cubic perovskite CsMnCl3, Sr at the Mn position, site fraction 1/8
functional: DFT (PBEsol)
net μ_spin per cell: 5 Bohr magnetons
maximum local spin moment: 4.364 Bohr magnetons

cubic NaMgIrH6 [F-43m, no. 216], Au at the Mg position, site fraction 1/4
functional: DFT (r2SCAN)
net μ_spin per cell: 1 Bohr magnetons
maximum local spin moment: 0.290 Bohr magnetons

WCl3Br [C2/m], Se substituting for Br, 1 in 6
functional: r²SCAN+D3(BJ)
remark: doubtful
net μ_spin per cell: 1 Bohr magnetons

trigonal Mg4Zn4S7Se [P3m1, no. 156], neutral vacant Zn site (site 3 of 4), supercell of 48 atoms
functional: r²SCAN+D3(BJ)-ATM
net μ_spin per cell: 1.981 Bohr magnetons
maximum local spin moment: 0.332 Bohr magnetons

rhombohedral Hf3Zr2V3N8 [R3m, no. 160], O at the N position (site 5 of 8), x_O = 4.17%
functional: mBEEF
remark: doubtful
net μ_spin per cell: 14.14 Bohr magnetons

Ag2CdGeS4 [Pmn21], Fe substituting for Ag, 1 in 8
functional: DFT (PBEsol)
net μ_spin per cell: 3.074 Bohr magnetons
maximum local spin moment: 2.651 Bohr magnetons

orthorhombic Mg5CrSi6O18 [Ima2, no. 46], far configuration
functional: LDA+U
net μ_spin per cell: 8 Bohr magnetons
maximum local spin moment: 3.681 Bohr magnetons

rhombohedral MgZn2WO6 [R3, no. 146], neutral vacant Zn site (6-fold site), supercell of 40 atoms
functional: DFT (PBEsol)
remark: doubtful
net μ_spin per cell: 2 Bohr magnetons

orthorhombic MgHOF [Pnma, no. 62], P at the O position, site fraction 1/8
functional: HLE17
net μ_spin per cell: 1 Bohr magnetons
maximum local spin moment: 0.446 Bohr magnetons

monoclinic In4N3P [Pm, no. 6], neutral interstitial P, supercell of 32 atoms
functional: DFT (r2SCAN)
net μ_spin per cell: 1 Bohr magnetons
maximum local spin moment: 0.203 Bohr magnetons

cubic Np4SO3 [Pm-3m, no. 221], Ta at the Np position (next to 4 O and 2 S), x_Ta = 25%
functional: DFT (r2SCAN)
net μ_spin per cell: 11.32 Bohr magnetons
maximum local spin moment: 3.875 Bohr magnetons

tetragonal AlZrTaO6 [P42nm, no. 102], neutral vacant Ta site, supercell of 36 atoms
functional: r²SCAN+D3(BJ)-ATM
net μ_spin per cell: 5 Bohr magnetons
maximum local spin moment: 1.078 Bohr magnetons